DFT results

| Crystal | Space group | Case | Functional | Formation energy with Fermi level at valence band top (charge +1) [eV] | Formation energy with Fermi level at valence band top (charge -1) [eV] |
|---|---|---|---|---|---|
| BaZnTe2O7 | Ama2 | H at an interstitial site (H_i), at the allowed chemical potentials that minimize its formation energy | r2SCAN with HSE06 band edges | -1.62 | 3.64 |